DFT results

Task: estimate the r2SCAN meta-GGA result for orthorhombic AlBeNa3O8Si2 in P2_12_12.
Answer: formation energy -2.83 eV/atom

Task: estimate the r2SCAN meta-GGA result for tetragonal ordered Rb0.5K1.5O in P-4m2.
Answer: formation energy -1.13 eV/atom

Q: What does GGA-PBEsol give for monoclinic ordered Zr0.5Ti0.5Se2 in C2/m?
A: The formation energy is -1.06 eV/atom.

Q: What does LAK give for orthorhombic K2O4S in Pnma?
A: The formation energy is -2.08 eV/atom.
As measured, K2O4S (Pnma) has a formation enthalpy of -1434 kJ/mol, or -2.123 eV/atom (298 K).

Q: What does r2SCAN meta-GGA give for orthorhombic B2Nb2Ru in Immm?
A: The formation energy is -0.65 eV/atom.

Task: estimate the r2SCAN+U result for monoclinic MoO5Tc in C2.
Answer: formation energy -1.62 eV/atom

Q: What does r2SCAN meta-GGA give for BaCeMn2O6 in P4/mmm (remark: doubtful: it includes the strain energy of another functional's geometry)?
A: The formation energy is -2.84 eV/atom.

Q: What does r2SCAN meta-GGA give for Hf2Ga2Al in C2/m?
A: The formation energy is -0.54 eV/atom.

Q: What does PET-OMat-S (machine-learned potential) give for monoclinic CN2Nb2Ta in Cm?
A: The formation energy is -0.90 eV/atom.

Task: estimate the r2SCAN+rVV10 result for triclinic C34H28CoN4O10 in P-1.
Answer: formation energy -0.28 eV/atom

Q: What does r2SCAN meta-GGA give for monoclinic CaCsO4P in P2_1/m?
A: The formation energy is -2.85 eV/atom.

Q: What does r2SCAN meta-GGA give for cubic BiMg8Sn4 in Pm-3m?
A: The formation energy is -0.13 eV/atom.